DFT results

HSE06 with spin–orbit coupling gives p-type transport in trigonal Cu2ScInO4 (P-3m1) a Seebeck coefficient at 600 K and a carrier concentration of 1e+18 cm⁻³ of 839 uV/K, a Seebeck coefficient at 600 K and a carrier concentration of 1e+19 cm⁻³ of 640 uV/K, a Seebeck coefficient at 600 K and a carrier concentration of 1e+20 cm⁻³ of 442 uV/K and a Seebeck coefficient at 600 K and a carrier concentration of 1e+21 cm⁻³ of 244 uV/K.